| Crystal | Space group | Case | Method | Frequency of the most intense Raman mode in the 700–1400 cm⁻¹ range [1/cm] | Scattering efficiency S of the strongest band at Raman shifts from 700 to 1400 cm⁻¹ [10⁻⁹ per cm and steradian] | Total Raman scattering efficiency in the 700–1400 cm⁻¹ range (excluding LO modes) [10⁻⁹ per cm and steradian] | Peak area of the strongest Raman mode in the 700–1400 cm⁻¹ region normalized to the area of the entire spectrum [%] | Highest Γ-point phonon frequency without LO–TO splitting [1/cm] |
|---|---|---|---|---|---|---|---|---|
| orthorhombic Zr(SeO3)F2 | Pnma, No. 62 | window: 700 1400 | r2SCAN | 912 | 70.2 | 91.2 | 10 | 912 |
| orthorhombic ZnSeO4 | Pnma, No. 62 | window: 700 1400 | r2SCAN+rVV10 | 872 | 424.6 | 750.7 | 40 | 921 |